DFT results

We ran r2SCAN on Bi$_{12}$HfO$_{20}$ in I23 and found that its unit-cell volume is 1081 Å³ and its number of atoms in the cell is 66.
We ran PBEsol on MgHg4S3Se2 in F222 and found that its unit-cell volume is 1052 Å³ and its number of atoms in the cell is 40.
When Bi$_3$SbS$_3$Te$_3$ in R3m is calculated with PBE+D3(BJ), the unit-cell volume (hexagonal axes) is 861.0 Å³, the number of atoms in the cell is 30 and the volume per atom is 28.70 Å³.
When YSnF7 in P21 is calculated with r2SCAN, the unit-cell volume is 268.6 Å³ and the number of formula units Z is 2.